Computed values

Cu3ZnTe4 [P-43m]
functional: r²SCAN
volume-normalised absorption cross-section of a small spherical particle in water over 400–700 nm: 28 μm²/μm³
volume-normalised absorption cross-section of a small spherical particle in water over 700–1350 nm: 11 μm²/μm³

La4MgIn3 [No. 139]
functional: r²SCAN
volume-normalised absorption cross-section of a small spherical particle in water over 400–700 nm: 17 μm²/μm³
volume-normalised absorption cross-section of a small spherical particle in water over 700–1350 nm: 4.6 μm²/μm³

CaBi(AsO4)2 [No. 82]
functional: r²SCAN
volume-normalised absorption cross-section of a small spherical particle in water over 400–700 nm: 7.8 μm²/μm³
volume-normalised absorption cross-section of a small spherical particle in water over 700–1350 nm: 14 μm²/μm³

Ti2Pd3Cu2 [No. 12]
functional: r²SCAN
volume-normalised absorption cross-section of a small spherical particle in water over 400–700 nm: 9.9 μm²/μm³
volume-normalised absorption cross-section of a small spherical particle in water over 700–1350 nm: 3.9 μm²/μm³

NbPd14Zn [No. 123]
functional: r²SCAN
volume-normalised absorption cross-section of a small spherical particle in water over 400–700 nm: 13 μm²/μm³
volume-normalised absorption cross-section of a small spherical particle in water over 700–1350 nm: 3.1 μm²/μm³

RbBi2F8 [No. 12]
functional: r²SCAN
volume-normalised absorption cross-section of a small spherical particle in water over 400–700 nm: 2.8 μm²/μm³
volume-normalised absorption cross-section of a small spherical particle in water over 700–1350 nm: 7.2 μm²/μm³

Sc2O2Te [P63/mmc]
functional: r²SCAN
volume-normalised absorption cross-section of a small spherical particle in water over 400–700 nm: 7.5 μm²/μm³
volume-normalised absorption cross-section of a small spherical particle in water over 700–1350 nm: 1.5 μm²/μm³

Pt2GeBi3 [No. 6]
functional: r²SCAN+rVV10
volume-normalised absorption cross-section of a small spherical particle in water over 400–700 nm: 11 μm²/μm³
volume-normalised absorption cross-section of a small spherical particle in water over 700–1350 nm: 3.8 μm²/μm³

TbCo3B2 [No. 191]
functional: r²SCAN
volume-normalised absorption cross-section of a small spherical particle in water over 400–700 nm: 16 μm²/μm³
volume-normalised absorption cross-section of a small spherical particle in water over 700–1350 nm: 4.7 μm²/μm³

Pd3Au4Bi [No. 71]
functional: r²SCAN
volume-normalised absorption cross-section of a small spherical particle in water over 400–700 nm: 19 μm²/μm³
volume-normalised absorption cross-section of a small spherical particle in water over 700–1350 nm: 4.7 μm²/μm³

Sc4AuZn3 [No. 123]
functional: r²SCAN
volume-normalised absorption cross-section of a small spherical particle in water over 400–700 nm: 19 μm²/μm³
volume-normalised absorption cross-section of a small spherical particle in water over 700–1350 nm: 8.1 μm²/μm³

Ti2Mn2CoIrGe2 [No. 115]
functional: r²SCAN
volume-normalised absorption cross-section of a small spherical particle in water over 400–700 nm: 5.6 μm²/μm³
volume-normalised absorption cross-section of a small spherical particle in water over 700–1350 nm: 1.2 μm²/μm³